Simulation summary

At the r2SCAN+rVV10 level, the sodium strontium cerium sulfide NaSr₂CeS₄ (#10) shows a formation enthalpy of -2.3 eV per atom. At the r2SCAN+rVV10 level, Hg2Cd2ZnSe5 (I-4m2) shows an electron effective mass in the ab plane of 0.047 mₑ and an electron effective mass along c of 0.062 mₑ. According to r2SCAN meta-GGA, the zinc gold indium sulfide Zn₂AuInS₄ (#121) has a 5p orbital population per In atom (occupied states) of 1.6, a 3p orbital population per S atom (occupied states) of 5.0 and an occupied S 3p band center relative to the valence band maximum of -3.37 eV. At the r2SCAN+rVV10 level, Pt3Sn(111) on CaSnO3(001) (orthorhombic perovskite structure) shows a vertical distance across the interface of 1.79 Å. According to r2SCAN meta-GGA, a (001)-oriented surface of silver magnesium fluoride Ag₃MgF₆ (#14) (top layer Ag, then F, from the bulk band edges) has a VBM depth below vacuum of 6.3 eV. According to r2SCAN+rVV10, BiTeS4 (C2) has a cell volume per atom of 25 Å3/atom. At the r2SCAN meta-GGA level, H₃O₅LiS (#33) shows a total magnetic moment per atom of 0.0 μB/atom. According to r2SCAN+rVV10, the barium manganese phosphide Ba₂MnP₂ (#72) has a mean net atomic charge of Ba from Bader analysis of 1.30 e, a mean net atomic charge of Mn from Bader analysis of 0.81 e and a mean net atomic charge of P from Bader analysis of -1.70 e. According to DFT (PBEsol), CuSbS (#31) has a minimum optical phonon frequency ω_min at the Γ point (imaginary modes negative) of 61.44 1/cm. At the HSE06 with spin–orbit coupling level, valence-band holes in NH₄BeF₃ (#14) (remark: The holes are so heavy that they may hop rather than move in bands, which the calculation assumes) shows a S (900 K, doping 1e+18 cm⁻³) of 893 μV K⁻¹, a S (900 K, doping 1e+19 cm⁻³) of 695 μV K⁻¹, a S (900 K, doping 1e+20 cm⁻³) of 496 μV K⁻¹ and a S (900 K, doping 1e+21 cm⁻³) of 298 μV K⁻¹. At the rSCAN level, the rubidium palladium hydride Rb₂PdH₆ (#225) (remark: doubtful) shows a hole effective mass (harmonic mean over directions) of 3.911 mₑ. According to r2SCAN+rVV10, Mg (101̄0)/Cu₂O (111) (remark: this method failed a lab check: work of separation) has a W_sep of 1.87 J m-2. At the r2SCAN meta-GGA level, CsZn₄B₃O₉ (#13) (evaluated at temperature T = 600 K) shows a cubic anharmonic force as a percentage of the harmonic force at classical thermal displacements of 22, a percentage of the inverse lifetime of heat-carrying phonons due to four-phonon collisions of 34 and a percentage of lattice thermal conductivity from wave-like tunnelling of 44. According to r2SCAN meta-GGA, WNa₃O₃F₃ (#146) has a cell volume per atom of 13 Å3/atom. According to r2SCAN shifted to the HSE06 gap, RhNaP₂O₇ (#4) has a direct absorption onset at α = 1 μm⁻¹ of 3.70 eV, a theoretical energy difference ΔE (absorption onset minus band gap) of 0.18 eV, a direct absorption onset at α = 10 μm⁻¹ of 4.33 eV, an optical absorption coefficient for vertical transitions at a wavelength of 589 nm of 0.00 per μm and an ideal solar cell efficiency for a 0.5 μm thick absorber with direct absorption only of 0.5 %. According to r2SCAN meta-GGA, intermetallic WCrAl (#156) has a size of the spin moment per tungsten atom with spin-orbit interaction included of 0.57 μ_B and a size of the spin moment per chromium atom with spin-orbit interaction included of 2.02 μ_B. According to HSE06 hybrid DFT, P at the Si position complexed with P at the Si position in beta-Si₃N₄ (remark: P_Si–P_Si(-6) may not be converged; some electrons of P_Si–P_Si(-6) may be the host's own) has a metastable ε(5-/6-) − Ev of 5.01 eV and a metastable Ec − ε(5-/6-) of 0.76 eV. At the r2SCAN meta-GGA level, the cobalt aluminum chromium sulfide CoAlCr₄S₈ (#216) shows a size of the Al NMR quadrupolar coupling CQ of 0.810 MHz, a highest pure quadrupole resonance frequency of aluminum of 0.243 MHz, a principal component of the electric field gradient at the chromium site of -0.71 ×10²¹ V/m², a chromium electric field gradient (EFG) asymmetry parameter of 0.01, a size of the Cr NMR quadrupolar coupling CQ of 2.59 MHz and a highest pure quadrupole resonance frequency of chromium of 1.30 MHz. At the DFT (PBEsol) level, CaMg2P2O8 (P-3) shows a minimum optical phonon frequency ω_min at the Γ point (imaginary modes negative) of 80.38 1/cm, a direction-averaged optical dielectric constant of 2.519, a mean phonon thermal conductivity κph at a temperature of 300 K of 2.409 W m-1 K-1, a lattice thermal conductivity perpendicular to the c axis at 300 K of 2.456 W m-1 K-1, a c-axis lattice thermal conductivity at 300 K of 2.315 W m-1 K-1 and an average lattice thermal conductivity of the isotopically pure crystal at 300 K of 2.414 W m-1 K-1. According to r2SCAN+rVV10, the cesium barium vanadium sulfide CsBaVS₄ (#62) has a formation enthalpy of -1.7 eV per atom. According to r2SCAN meta-GGA, intermetallic Pd₅Zn₂In (#139) (remark: metallic, and in good metals electrons carry most of the heat) has a bulk-to-shear modulus ratio of 2.87, a P-wave velocity VP of 4.66 km s⁻¹, a transverse sound velocity of 2.27 km s⁻¹, a vm of 2.55 km s⁻¹, a characteristic Debye temperature Θ of 309 K and a κL,min of 0.84 W m-1 K-1. At the r2SCAN meta-GGA level, Sr2Ag7Al3 (P2/m) shows a C44 of 31.5 GPa, a C55 of 28.6 GPa, a C66 of 33.0 GPa, a C15 of 0.0 GPa, a C25 of 1.0 GPa and a C35 of 4.2 GPa. At the r2SCAN meta-GGA level, TiTaCrRu (P4mm) shows an absorption cross section per unit volume of a small sphere in water from 400 to 700 nm of 7.6 μm²/μm³ and an absorption cross section per unit volume of a small sphere in water from 700 to 1350 nm of 4.9 μm²/μm³. At the HSE06 with spin–orbit coupling level, valence-band holes in potassium copper vanadium sulfide K₂CuVS₄ (#70) shows a peak thermoelectric power factor per relaxation time at 300 K of 16 ×10¹⁰ W/(m K² s), a peak thermoelectric power factor per relaxation time at 600 K of 34 ×10¹⁰ W/(m K² s) and a peak thermoelectric power factor per relaxation time at 900 K of 47 ×10¹⁰ W/(m K² s). At the r2SCAN+U level, the sodium vanadium oxide NaV₃O₇ (#5) shows a cell volume per atom of 13 Å3/atom. According to r2SCAN+rVV10, the strontium platinum iodide Sr₃PtI₃ (#11) has a magnetization of 0.030 T and a spin polarisation at the Fermi level of -5 %. According to DFT (PBEsol), the yttrium lutetium cobalt germanide YLuCo₄Ge₄ (#65) has a formation enthalpy of -0.7 eV per atom. At the r2SCAN+rVV10 level, the potassium terbium erbium sulfide K₃Tb₂ErS₆ (#12) shows an average atomic basin volume of potassium from Bader analysis of 20.6 Å^3, an average atomic basin volume of terbium from Bader analysis of 16.2 Å^3, an average atomic basin volume of erbium from Bader analysis of 14.9 Å^3 and an average atomic basin volume of sulfur from Bader analysis of 32.6 Å^3. According to HSE06 hybrid DFT, the thallium ruthenium tungsten oxide Tl₂RuW₃O₁₂ (#12) has a theoretical electronic band gap of 1.3 eV. According to r2SCAN meta-GGA, intermetallic TiPt₅Be₄ (#123) has a g(EF) of 0.22 per eV per atom. According to r2SCAN meta-GGA, intermetallic ScMgPt₂ (#225) has a cell volume per atom of 17 Å3/atom. According to r2SCAN+rVV10, the lithium copper tantalum selenide Li₂CuTaSe₄ (#111) has an average atomic basin volume of lithium from Bader analysis of 3.9 Å^3, an average atomic basin volume of copper from Bader analysis of 15.1 Å^3, an average atomic basin volume of tantalum from Bader analysis of 15.6 Å^3 and an average atomic basin volume of selenium from Bader analysis of 42.7 Å^3.